According to r²SCAN with HSE06 band edges, the point defect Mg_Y in Y₆TeO₁₂ (space group R3̄, no. 148) has a full width at half maximum of the emission band at 300 K for electron capture at charge 0 of 0.73 eV.
According to r²SCAN+rVV10, SbAsP2 (space group Cm) (at 300 K) has a 50% quantile of the κL-weighted phonon frequency distribution for a 100 nm grain size of 62 cm^-1 and a 90% quantile of the κL-weighted phonon frequency distribution for a 100 nm grain size of 144 cm^-1.
At the HSE06 level, a (112̄0)-oriented KNCO surface (space group R3m, no. 160) (8.3 Å thick layer) shows an avg. NN distance rNN of 1.574 Å, an extent of the slab's atomic coordinates along the surface normal of 6.231 Å and a shortest interatomic distance of 1.180 Å.
At the BEEF-vdW level, TiPtSSe₃ (space group Pm, no. 6) shows a G_Hill of 13.88 GPa, an E_Hill of 34.12 GPa and a VRH Poisson's ratio of 0.229.